Calculated properties

When CsGdO12P4 (P2_1/c) is calculated with r2SCAN, the heat capacity at 50 K and constant volume is 59 J/(mol K), the heat capacity at 100 K and constant volume is 130 J/(mol K), the heat capacity at 200 K and constant volume is 227 J/(mol K), the heat capacity at 298 K and constant volume is 288 J/(mol K), the heat capacity at 600 K and constant volume is 383 J/(mol K) and the heat capacity at 1000 K and constant volume is 421 J/(mol K).

We ran PBEsol+DMFT on As2Co6Sr (P4/mmm) and found that its electronic heat capacity coefficient is 135.63 mJ/(mol K²).

We ran r2SCAN on Al4Ga2Sc3 (C2/m) and found that its hull distance is 33 meV atom⁻¹, its E_coh per atom is 4.12 eV per atom, its total DOS at the Fermi energy is 0.38 per eV per atom, its unrenormalised electronic heat capacity coefficient is 7.92 mJ/(mol K²) and its calculated density is 3.94 g cm⁻³.

When LaO4Y (Cm) is calculated with r2SCAN, the heat capacity at 50 K and constant volume is 17.4 J/(mol K), the heat capacity at 100 K and constant volume is 53.4 J/(mol K), the heat capacity at 200 K and constant volume is 100.8 J/(mol K), the heat capacity at 298 K and constant volume is 121.8 J/(mol K), the heat capacity at 600 K and constant volume is 141.0 J/(mol K) and the heat capacity at 1000 K and constant volume is 146.4 J/(mol K).